First-principles data

With DFT-r2SCAN, we obtain for Cu3Ta2O8 [P-1, no. 2] a total spin moment of 0.00 μB/formula unit.
With DFT-r2SCAN, we obtain for ZrIrGa2 [Cmcm, no. 63] a total spin moment of 0.00 μB/formula unit.
Calculations on LuVBi2 [I4mm, no. 107] with r2SCAN+rVV10 yield a total spin moment of 0.0 μB/formula unit.
Calculations on Cu2FeGe3 [Cmmm, no. 65] with SOGGA (remark: another spin order may be lower) yield a total spin moment of 0.70 μB/formula unit.